Crystal	Space group	System	Theory	Computed min. direct gap [eV]
ordered CdZr0.5Ti0.5O2S	No. 107	-	HSE06	2.431
rosiaite-type lead metaantimonate	-	under 3 GPa pressure	GLLB-SC	3.659
magnesium sulfide (MgS)	No. 225	using the MgSe cell parameters	HSE06@PBE	3.769
ordered InSe0.5S0.5	No. 160	under 6 GPa pressure	HSE06@PBE	1.387